Task: estimate the DFT-PBEsol result for tetragonal WPbO4.
Answer: volume of the conventional unit cell 355.6 Å³ and number of atoms in the cell 24